DFT results

Compound; Symmetry; Functional; σ_abs/V for a small spherical nanoparticle in water at λ = 400–700 nm [μm²/μm³]; σ_abs/V for a small spherical nanoparticle in water at λ = 700–1350 nm [μm²/μm³]
Zn2Ca2Ge; C2/m, monoclinic; r2SCAN meta-GGA; 17; 7.0